Formula & Space group & Method & Remark & Result \\
\hline
LiFeF4 & I41/amd & r2SCANh & not the ground state & magnetic moment per formula unit 5.00 μB \\
hexagonal intermetallic SrPd$_{2}$Ag$_{3}$ & P6/mmm, #191 & DFT (r2SCAN) & - & net moment per formula unit 0.00 μB \\
CaZn2P2 & P-3m1 & hybrid DFT (HSE06) & - & total magnetic moment per formula unit 0.00 Bohr magnetons \\
CrAu3 & Pm-3m & hybrid DFT (HSE06) & not the ground state & magnetic moment per formula unit 0.00 μB \\
monoclinic Hf$_{4}$GeSb$_{7}$ & Pm, #6 & DFT (r2SCAN) & - & net magnetisation 0.00 μB per formula unit \\
cubic intermetallic ZrTaRu$_{2}$ & Fm$\bar{3}$m, #225 & DFT (r2SCAN) & the magnetic order is undecided & net magnetic moment 0.33 μB/formula unit \\
tetragonal Cs$_{2}$VF$_{5}$ (cesium vanadium fluoride) & P4/mmm, #123 & DFT (r2SCAN) & - & magnetic moment 0.00 μB per formula unit \\
Ti2RhSi2 & P4/mbm & DFT (r2SCAN) & - & magnetic moment 0.00 μB/formula unit \\
monoclinic Ta$_{2}$FeMnBiSr$_{3}$O$_{12}$ & Cc, #9 & DFT (r2SCAN) & - & net moment per formula unit 0.00 μB \\
tetragonal GaF (gallium fluoride) & P4/nmm, #129 & r2SCAN+D4 & - & total magnetic moment 0.00 μB/formula unit \\
cubic intermetallic IrCu & Pm$\bar{3}$m, #221 & r2SCAN+SOC & another spin order may be lower & net magnetic moment 0.86 μB per formula unit \\
LiMn2AlTe4 & I-42m & r2SCAN+rVV10 & - & total magnetic moment per formula unit 0.00 μB \\
rhombohedral CsCrTe$_{2}$ (cesium chromium telluride) & R3m, #160 & AK13 & other calculations of this phase find no net moment & magnetic moment 3.0 μB per formula unit \\
monoclinic intermetallic Co$_{2}$Ir$_{7}$Ag$_{2}$Cu & Pm, #6 & DFT (PBE) & another spin order may be lower & net magnetic moment 3.98 μB per formula unit \\
orthorhombic intermetallic Co$_{9}$Ag & Amm2, #38 & DFT (PBEsol) & another spin order may be lower & magnetic moment 14.72 μB/formula unit \\
HfMnIr2 & Fm-3m & r2SCAN+rVV10 & - & magnetic moment 5.00 μB per formula unit \\